Calculations on Ca2AgAu (space group P21/m) with r2SCAN meta-GGA yield a T_vis of a 10 nm film of 41 %, a width of the energy range where the principal components of Re ε differ in sign of 0.00 eV and an interband ε2 averaged over 800–2500 nm of 27. With r2SCAN meta-GGA, we obtain for Pd5Mg4Sb4 (space group #160) a T_vis of a 10 nm film of 69 %, a width of the energy range where the principal components of Re ε differ in sign of 0.00 eV and an interband ε2 averaged over 800–2500 nm of 20.